Calculated properties

Q: What does rVV10 give for Pt2S3Se3Ti (Cm, #8) (ε_biax = -2.25% in the (001) plane)?
A: The lowest zone-centre optic mode frequency (negative when imaginary) is -76.29 cm^-1.

Q: What does rSCAN give for V3Pd2Pt (P4/mmm)?
A: The electronic density of states near the Fermi level (within about 0.2 eV) is 0.814 states/eV per atom.